Simulation summary

According to r²SCAN with HSE06 band edges, a Li_Zn center in rhombohedral KZn2(BO3)Cl2 (space group R32, rhombohedral) (remark: further charges may be stable) has a unpaired electrons (charge 0) of 1 and a unpaired electrons (charge -1) of 0.00.